Calculated properties

We ran LDA on CsTe [#55] and found that its volume of the conventional unit cell is 319.2 Å³, its number of atoms in the cell is 8 and its volume per atom is 39.90 Å³.

We ran r2SCAN on SrBaHf2O6 [#123] and found that its volume of the conventional unit cell is 141.3 Å³ and its number of formula units Z is 1.

When w-BN [#186] is calculated with PBEsol, the volume of the conventional unit cell (4 atoms) is 23.77 Å³.

When PbTe3 [#229] is calculated with r2SCAN+rVV10, the volume of the conventional unit cell is 265.4 Å³, the number of atoms in the cell is 8 and the volume per atom is 33.17 Å³.

When NbPo2 [#194] is calculated with r2SCAN+rVV10, the volume of the conventional unit cell (6 atoms) is 181.0 Å³.

When 2H-AlN is calculated with CHGNet 0.3.0 (machine-learned potential), the volume of the conventional unit cell is 42.50 Å³, the number of formula units Z is 2 and the volume per atom is 10.62 Å³.

When CdSnO2 [#99] is calculated with PBE+D3(BJ), the volume of the conventional unit cell is 68.11 Å³ and the number of atoms in the cell is 4.

When CsCl-type RhIn is calculated with PBEsol, the volume of the conventional unit cell (2 atoms) is 32.42 Å³.

We ran PET-OMAD-S (machine-learned potential) on Ga5Al2As4Sb3 [#160] and found that its volume of the conventional unit cell (hexagonal axes) is 1061 Å³, its number of formula units Z is 3 and its volume per atom is 25.26 Å³.

When cubic Laves phase ScNi2 is calculated with vdW-DF-cx, the volume of the conventional unit cell (24 atoms) is 318.2 Å³.

When ordered Sn0.625Si0.375 [#215] is calculated with PBE, the volume of the conventional unit cell is 239.7 Å³ and the number of atoms in the cell is 8.

When Mn2CoCuSb2 [P-4m2] is calculated with MACE-MPA-0 (machine-learned potential), the volume of the conventional unit cell (Z = 1) is 106.4 Å³.